DFT results

Formula	Space group	Theory	Result
ScAgF4	R-3m	optB88-vdW	unit cell volume (hexagonal axes) 238.9 Å³; number of atoms in the cell 18; volume per atom 13.27 Å³
ZnCd2Al2Se6	P1	PET-MAD-S 1.6 (machine-learned potential)	unit cell volume (Z = 1) 289.8 Å³
YNiPb3	I4/mmm	DFT (r2SCAN)	unit cell volume (20 atoms) 511.0 Å³
InPS3	Immm	DFT (LDA)	unit cell volume (20 atoms) 425.5 Å³; volume per atom 21.28 Å³
SrY2PtO6	P21/c	DFT (r2SCAN)	unit cell volume (20 atoms) 275.8 Å³
RbPb2Br5	I4/mcm	revTPSS	unit cell volume 1075 Å³; number of formula units Z 4
Fe2VS4	P-1	DFT (r2SCAN)	unit cell volume (Z = 1) 116.1 Å³
SbBPAs	Pmm2	MS-PBEl	unit cell volume (Z = 1) 89.77 Å³; volume per atom 22.44 Å³
NiCu3	R-3m	EAM (force field)	unit cell volume (hexagonal axes) 279.1 Å³; number of atoms in the cell 24
BaSrHfZrO6	F-43m	DFT (PBE)	unit cell volume 586.1 Å³; number of formula units Z 4; volume per atom 14.65 Å³
NiCu	P-6m2	DFT (LDA)	unit cell volume 20.89 Å³; number of formula units Z 1
TiSn7O16	Immm	hybrid DFT (HSE06)	unit cell volume 566.4 Å³; number of atoms in the cell 48